Calculations on CuSnTi (space group P6_3mc) with r2SCAN yield a mean on site force constant (Ti) of 110 N/m, a mean on site force constant (Cu) of 97 N/m and a mean on site force constant (Sn) of 163 N/m.
Calculations on CN4O2Rb (space group C2/c) with r2SCAN yield a mean on site force constant (Rb) of 31 N/m, a mean on site force constant (C) of 740 N/m, a mean on site force constant (O) of 368 N/m and a mean on site force constant (N) of 630 N/m.
With r2SCAN, we obtain for half-Heusler BiPdY (space group F-43m) a mean on site force constant (Y) of 111 N/m, a mean on site force constant (Pd) of 88 N/m and a mean on site force constant (Bi) of 119 N/m.
With r2SCAN+rVV10, we obtain for S8Sb3Ti (space group R-3m) a mean on site force constant (Ti) of 135 N/m, a mean on site force constant (Sb) of 153 N/m and a mean on site force constant (S) of 101 N/m.